Computed values

Compound; Space group; Theory; Bulk modulus [GPa]
Ga₃AlN₂Sb₂; Cm; MACE-MPA-0 (machine-learned potential); 48
LiMgN; F-43m; PET-OMAD-S (machine-learned potential); 103